Simulation summary

Ca4CI4 (space group I4/mmm, tetragonal) by GGA-PBE (remark: doubtful: the gap is so narrow that the bands may be crossed or inverted) → computed E_g (direct) 0.139 eV
CaCd2Br6 (space group P-31m) by HSE → computed minimum vertical gap between the valence and conduction bands 4.33 eV